First-principles data

Compound, Symmetry, Case, Functional, Result
nickel fluosilicate (NiSiF6), R-3, -, PBE, magnetization M 0.00 μB per atom
SnSeS, P1, "2D form, 2 monolayers", PBE+D3(BJ), cleavage energy E_cl 0.35 J/m2
CeCI, C2/m, -, r2SCAN+rVV10, max. atomic moment 0.76 Bohr magnetons; spontaneous magnetization 0.00 T; energy gain of the FM state over the most stable alternative spin configuration -22 meV per magnetic atom
NbSe3, P21/m, -, r2SCAN, bandwidth of hyperbolic dispersion 0.73 eV; chroma 10; L* 64; a* 10; CIE b* -3; minimum ħω_p over polarizations 1.40 eV
MnPtGa, Ima2, -, r2SCAN, ρ 11.56 g/cm³; formation energy ΔE_cp relative to the most competing phases 64 meV atom⁻¹; atomization energy per atom 4.51 eV per atom; N(E_F) 0.34 per eV per atom
KPtAuO4, Pnma, -, r2SCAN, ρ 7.32 g/cm³; formation energy ΔE_cp relative to the most competing phases 29 meV atom⁻¹; atomization energy per atom 3.80 eV per atom; N(E_F) 0.39 per eV per atom
zinc-blende aluminum arsenide, F-43m, (111) plane strained biaxially by -1%, PBE, reciprocal of the direction-averaged inverse hole effective mass 0.242 m₀; strain energy 2.297 meV atom⁻¹; average of the two in-plane principal stresses (tension taken as positive) -1.582 GPa
Mo2TcH (molybdenum technetium hydride), P-3m1, -, PBEsol, ρ 10.29 g/cm³; N(E_F) 0.48 per eV per atom